Simulation summary

Q: What does PET-MAD-S 1.6+D3(BJ) (machine-learned potential) give for Ga3Al4As7 in I-4m2?
A: The unit cell volume is 630.9 Å³ and the number of formula units Z is 2.

Task: estimate the rVV10 result for TiHf2Se4Te2 in C2/m.
Answer: unit cell volume 482.8 Å³, number of atoms in the cell 18 and volume per atom 26.82 Å³

Q: What does DFT-HSE06 give for GaAgRb2F6 in Fm-3m?
A: The cell volume (40 atoms) is 658.8 Å³ and the volume per atom is 16.47 Å³.

Q: What does DFT-r2SCAN give for AuScY in P-62m?
A: The volume of the conventional unit cell (Z = 3) is 214.8 Å³.

Task: estimate the DFT-r2SCAN result for Al3InTi4 in Cmmm.
Answer: cell volume 268.6 Å³ and number of atoms in the cell 16

Q: What does DFT-PBEsol give for PbCd5Se3S2Te in Cm?
A: The volume of the conventional unit cell (Z = 2) is 706.9 Å³.

Q: What does DFT-PBEsol give for CrLaCl6 in Fm-3m?
A: The cell volume V is 1032 Å³ and the number of formula units Z is 4.

Task: estimate the DFT (LDA) result for IrRe3 in Pm-3m.
Answer: volume of the unit cell (4 atoms) 56.68 Å³ and volume per atom 14.17 Å³

Task: estimate the r²SCAN+U result for 3R-FeAgO2.
Answer: unit cell volume (hexagonal axes, Z = 3) 149.8 Å³ and volume per atom 12.48 Å³

Q: What does SevenNet-l3i5 (machine-learned potential) give for NbTaSb2 in Imm2 (remark: doubtful: it relaxed to a cell whose proportions differ from the given one's by over 8%)?
A: The unit cell volume is 170.1 Å³ and the number of atoms in the cell is 8.

Task: estimate the DFT-PBEsol result for alpha-Fe.
Answer: unit cell volume 21.74 Å³ and number of atoms in the cell 2

Q: What does DFT-r2SCAN give for PtIrW2 in Pmm2?
A: The unit cell volume (Z = 1) is 60.40 Å³ and the volume per atom is 15.10 Å³.

Task: estimate the PET-OMAD-S+D3(BJ) (machine-learned potential) result for GaZnScO4 in R3m.
Answer: cell volume V (hexagonal axes, 21 atoms) 232.4 Å³

Q: What does MACE-MPA-0 (machine-learned potential) give for CdZnO2 in P3m1?
A: The volume of the unit cell is 175.2 Å³ and the number of formula units Z is 3.

Q: What does rVV10 give for As4SeS in P-3m1?
A: The unit cell volume is 272.5 Å³ and the number of formula units Z is 2.

Task: estimate the PET-OMat-S (machine-learned potential) result for Mo2RuNi in I4/mmm.
Answer: cell volume V (Z = 2) 111.6 Å³ and volume per atom 13.95 Å³

Task: estimate the DFT-PBEsol result for HgCd4STe4 in Cm.
Answer: volume of the conventional unit cell 643.7 Å³, number of formula units Z 2 and volume per atom 32.18 Å³

Task: estimate the AM05 result for AuNbTi2 in Fm-3m.
Answer: unit-cell volume (16 atoms) 258.7 Å³

Q: What does r²SCAN+SOC give for ZrRhCuSi2 in I-4m2?
A: The unit cell volume is 147.2 Å³ and the number of atoms in the cell is 10.

Q: What does DFT-r2SCAN give for Al3NiMn2 in P4/mmm?
A: The cell volume V (6 atoms) is 78.54 Å³ and the volume per atom is 13.09 Å³.

Task: estimate the PBE+D3(BJ) result for SbTaBi2Cl2 in P-6m2.
Answer: unit cell volume 143.6 Å³ and number of atoms in the cell 6

Task: estimate the rev-vdW-DF2 result for BiGa3Sb2Se6Te3 in P31m.
Answer: cell volume (15 atoms) 398.2 Å³

Task: estimate the SevenNet-l3i5 (machine-learned potential) result for TaInSn2O6 in P4/mmm.
Answer: unit cell volume 140.7 Å³ and number of atoms in the cell 10

Task: estimate the rev-vdW-DF2 result for GaIn3Se2S2 in Cm.
Answer: cell volume V 393.6 Å³ and number of atoms in the cell 16